Calculated properties

compound; space group; system; method; remark; result; experiment
MgAgCd; I4mm; wavelength: 350, thickness: 10; GGA-PBEsol; -; "b* -5; chroma C* 5; solar absorptance αs (flat surface) 24 %; T_vis (daylight, 10 nm thick film) 16 %; bandwidth of hyperbolic dispersion 0.00 eV; absolute reflectance anisotropy between polarizations at 350 nm 0 points"; -
K3MoO3F3; #146; -; r2SCAN meta-GGA; -; "density ρ 3.10 g/cm³; formation energy ΔEcp relative to the most competing phases -35 meV/atom; cohesive energy 4.61 eV/atom"; -
rock-salt PbSe; #225; +0.75% biaxial strain parallel to (001); GGA-PBEsol; doubtful: the gap is so narrow that the bands may be inverted; average electron effective mass 0.10 m0; unstrained PbSe (Fm-3m): electron mass 0.07 m_e (300 K)
LiSr2MnH6; #164; -; r2SCAN+rVV10; -; "density ρ 3.71 g/cm³; formation energy ΔEcp relative to the most competing phases 53 meV/atom; cohesive energy 2.79 eV/atom"; -
cubic NiP2; #205; -; GGA-PBEsol; -; bulk modulus K 165 GPa; -
cubic perovskite SrZrO3; -; -; r2SCAN meta-GGA; -; "high-frequency dielectric constant 4.20; minimum optical vibrational frequency -63 cm⁻¹; highest phonon frequency at Γ with the non-analytical term correction 768 cm⁻¹; refractive index for light polarised along the slowest principal axis 2.05; max. principal BEC of Zr 5.91 e"; -
W2SeS3; #164; -; r2SCAN+rVV10; -; "density ρ 8.02 g/cm³; formation energy ΔEcp relative to the most competing phases 9 meV/atom; cohesive energy 5.62 eV/atom"; -
CoFe2Se4; #12; -; r2SCAN meta-GGA; -; "largest local moment 2.90 μ_B; μ0M 0.00 T; Fermi-level spin polarization magnitude 0.0 %"; -
KNaCd2P2; #51; -; HSE06 hybrid DFT; -; theoretical direct band gap 0.94 eV; -
L10 PdAu; #123; -; LDA (VWN); doubtful: it includes the strain energy of another functional's geometry; enthalpy of mixing ΔH_mix with respect to pure Fm-3m palladium and Fm-3m gold -79.00 meV/atom; -
La2YFeN4; Pmmm; -; r2SCAN meta-GGA; -; magnetic moment per atom 0.0 μB/atom; -
K3InAs2; #72; -; r2SCAN meta-GGA; -; cell volume per atom 34 Å³ per atom; -